Compound	Symmetry	Functional	Result
YVOSe2	C2/m	DFT-PBEsol	volume of the unit cell 344.1 Å³; number of formula units Z 4
ZrMoIr2Si2	No. 26	CHGNet 0.3.0 (machine-learned potential)	volume of the unit cell (Z = 2) 183.6 Å³
MnNiP2	No. 164	DFT-PBEsol	volume of the unit cell 48.67 Å³; number of atoms in the cell 4; volume per atom 12.17 Å³
CoFe7N2	No. 123	DFT-PBE	volume of the unit cell (Z = 1) 107.7 Å³; volume per atom 10.77 Å³
Sc3Co2Ni	P4/mmm	r2SCAN+rVV10	volume of the unit cell 92.31 Å³; number of atoms in the cell 6
ScMo2Al2In2	Imm2	DFT-r2SCAN	volume of the unit cell (Z = 2) 256.0 Å³
Ga2O3	No. 148	MACE-MPA-0 (machine-learned potential)	volume of the unit cell (hexagonal axes, Z = 6) 313.8 Å³; volume per atom 10.46 Å³
BeCaO2	No. 122	DFT-HSE06	volume of the unit cell (Z = 4) 162.7 Å³; volume per atom 10.17 Å³
Ru9Pt	No. 187	PET-MAD-S 1.6 (machine-learned potential)	volume of the unit cell 137.0 Å³; number of formula units Z 1
Ba3Sr2Sc4NbO13	No. 123	DFT-PBEsol	volume of the unit cell 656.4 Å³; number of atoms in the cell 46
hexagonal GeSb4Te7	P-3m1	optB86b-vdW	volume of the unit cell (12 atoms) 378.0 Å³
ordered In0.5Al0.5N	No. 122	PET-OMAD-S (machine-learned potential)	volume of the unit cell 203.8 Å³; number of atoms in the cell 16; volume per atom 12.74 Å³
Gd2HgO4	No. 12	DFT-HSE06	volume of the unit cell 435.4 Å³; number of atoms in the cell 28
Sc2RuMg2	No. 139	DFT-PBEsol	volume of the unit cell 202.4 Å³; number of formula units Z 2
RuCu8	No. 139	DFT-PBEsol	volume of the unit cell 209.2 Å³; number of atoms in the cell 18
CsLaTe2O8	No. 164	BEEF-vdW	volume of the unit cell 297.2 Å³; number of formula units Z 1; volume per atom 24.77 Å³